First-principles data

compound; symmetry; case; method; N(E) within ~0.2 eV of E_F [states/eV per atom]
NbRu3; I4/mmm; (100) surface, 3.8 Å film; LDA; 1.759
Ta₃Mo₂Rh; P4/mmm; -; r²SCAN; 0.615